Within MACE-MPA-0 (machine-learned potential), NaLi2Sb (R3m) is found to have a shear modulus (Hill average) of 15.30 GPa, a Young's modulus (Hill average) of 37.61 GPa, an elastic constant C11 of 72.72 GPa, an elastic constant C12 of 19.19 GPa, an elastic constant C13 of 5.31 GPa and an elastic constant C33 of 29.07 GPa.